First-principles data

DFT (r2SCAN) gives Sc₂AgMg [Cmcm] a unit cell volume (Z = 4) of 341.7 Å³ and a volume per atom of 21.36 Å³.
DFT (LDA) gives MnZnO₂ [P6̄m2] (remark: not the ground state) a conventional cell volume (Z = 1) of 45.68 Å³.
DFT-PBEsol predicts that Mg₄Cu₃Ge [C2/m] has a unit cell volume (16 atoms) of 254.3 Å³ and a volume per atom of 15.90 Å³.
DFT (r2SCAN) predicts that Sc₂Pt₂SbAs [Pm] has a unit-cell volume of 487.4 Å³ and a number of formula units Z of 4.
DFT-PBEsol predicts that CsH₃Cu₂S₂O₁₀ [C2/m] has a cell volume of 452.5 Å³, a number of formula units Z of 2 and a volume per atom of 12.57 Å³.
PET-OMat-S (machine-learned potential) gives Hf₂AlSi₂ [Immm] a unit cell volume of 168.6 Å³ and a number of formula units Z of 2.
DFT-PBE gives TaNbSe₅ [I4mm] a cell volume V of 564.1 Å³ and a number of atoms in the cell of 14.
DFT (r2SCAN) predicts that L21 VNi₂Al has a unit cell volume (16 atoms) of 189.9 Å³.
DFT-PBEsol gives Au₄GaAl₃ [P4/mmm] a unit cell volume of 130.5 Å³ and a number of formula units Z of 1.
r²SCAN+U gives KV(HPO₃)₂ [Cmc2₁] a cell volume (48 atoms) of 603.4 Å³.
SCAN+rVV10 gives La₄ZrTi₃Si₄ [I4̄2m] a unit-cell volume (24 atoms) of 552.6 Å³ and a volume per atom of 23.03 Å³.
DFT (r2SCAN) predicts that TiMoN2 [Pnma] has a unit cell volume (Z = 4) of 158.6 Å³.